Within derived from r²SCAN and from the RPA on formation and cohesion (on PBE's orbitals), WC-type niobium(III) nitride is found to have a RPA correction to E_form of 0.12 eV per atom.